| Compound | Symmetry | Case | Theory | Remark | Result | observed |
|---|---|---|---|---|---|---|
| intermetallic MgScPt | Cmcm | biaxially strained by -4.5% in the (001) plane, cell otherwise fixed | PBEsol | - | theoretical band gap Eg 0.00 eV | - |
| intermetallic PdGaIn₄ | P4/mmm | - | PET-OMat-S (machine-learned potential) | - | lowest zone-center optical phonon frequency (negative if imaginary) 58.94 cm^-1 | - |
| SrFe2(P2O7)2 | P-1 | at 600 K | r2SCAN+U | - | lattice thermal conductivity κL in the a direction 1.7 W/m·K; LTC along the b-axis 1.9 W/m·K; lattice part of the thermal conductivity along c 1.4 W/m·K | - |
| intermetallic Ti₃Rh₁₂Sn | P4/mmm | - | r2SCAN | - | resistivity × MFP, worst axis 15.8 ×10⁻¹⁶ Ω m² | - |
| zinc-blende indium antimonide | - | +4.5% equibiaxial strain in (111) | r2SCAN | - | lowest zone-center optical phonon frequency (negative if imaginary) 153.8 cm^-1; average lattice thermal conductivity at 300 K 11.09 W/m·K; κph(300 K) perpendicular to the c axis 10.82 W/m·K; lattice thermal conductivity κL along c at 300 K 11.61 W/m·K; average lattice thermal conductivity of the isotopically pure crystal at 300 K 11.14 W/m·K | InSb (F-43m): thermal conductivity 18 W/(m K) (1e+17 carriers per cm³, 273 K, n-type); unstrained InSb (sphalerite, F-43m): thermal conductivity 16 W/(m K) (300 K) |
| Pn-3m SiC2N4(111) on P63/m AcBr3(10-10) | - | - | r2SCAN+rVV10 | - | shortest interatomic distance across the interface 2.29 Å | - |
| yttrium scandate (YScO₃) | Pnma | uniaxially strained by -3% along [001] | HSE06 | - | theoretical minimum direct band gap 6.397 eV; median of the energy distribution of optical transitions 10.36 eV | - |
| intermetallic Fe₂Co₄NiBe | P4/mmm | - | r2SCAN | - | bulk modulus B 194 GPa | - |
| glassy Hf₀.₇₃Si₀.₂₇O₂ | - | - | r2SCAN+rVV10 | a learned potential made the glass | mass density 7.47 g/cm³ | - |
| intermetallic BaPdGaAl | R3m | - | r2SCAN | - | colour parameter L* 74; colour parameter a* -3; yellowness (b*) 17; CIELAB chroma C* 18 | - |
| intermetallic Ca₅Mg₄ | C2/m | - | r2SCAN | - | modulus of rigidity (G) 10.6 GPa; tensile modulus 27.7 GPa; negative ratio of transverse to axial strain 0.31; ρ 1.67 g/cm³; bulk modulus B 24.5 GPa; universal anisotropic index 6.1 | - |
| Mg₆SO₃Se₂ | P1 | +2% equibiaxial strain in (100) | r2SCAN+rVV10 | - | strain energy Es 6.153 meV per atom; average in-plane stress (tensile positive) 2.827 GPa | - |
| calcium titanium oxide CaTi₂O₄ | Cmcm | (130) surface, CaO-terminated, with 2 O beneath | r2SCAN+U | - | surface formation energy 1.09 J m⁻² | - |
| Ni2RhIr2 | C2/m | - | r2SCAN | - | avg. imaginary dielectric constant from band-to-band transitions (800–2500 nm) 104.9; mean absorption cross section per unit volume of a small sphere in water at wavelengths from 700 to 1350 nm 1.8 μm² per μm³; mean absorption cross section per unit volume of a small sphere in water at wavelengths from 400 to 700 nm 7.9 μm² per μm³ | - |
| intermetallic NiCu₅Zn₄ | P4/mmm | - | r2SCAN | - | Ni 3d partial density of states at the Fermi level per eV per Ni atom 0.82; Cu 3d partial density of states at the Fermi level per eV per Cu atom 0.085; Zn 3d partial density of states at the Fermi level per eV per Zn atom 0.007 | - |
| V5WAl2 | Pbam | - | r2SCAN | - | magnetization 0.077 T; spin polarization at EF -2 % | - |